{"formula": "Ca3LaPd2", "sg": "Pmc21, #26", "xc": "r2SCAN", "intraband plasma frequency [eV]": 1.99, "vF,rms [×10⁵ m/s]": 2.37, "bulk resistivity × electron mean free path [×10⁻¹⁶ Ω m²]": 31.7, "lowest plasma frequency ωp [eV]": 1.84, "maximum Drude plasma frequency [eV]": 2.09, "resistivity scaling figure of merit ρλ for the best axis [×10⁻¹⁶ Ω m²]": 28.0}
{"formula": "Sr4Pd2Al3", "sg": "C2/m, #12", "xc": "r2SCAN", "intraband plasma frequency [eV]": 3.11, "vF,rms [×10⁵ m/s]": 4.42, "bulk resistivity × electron mean free path [×10⁻¹⁶ Ω m²]": 25.5, "lowest plasma frequency ωp [eV]": 2.32, "maximum Drude plasma frequency [eV]": 4.02, "resistivity scaling figure of merit ρλ for the best axis [×10⁻¹⁶ Ω m²]": 17.4}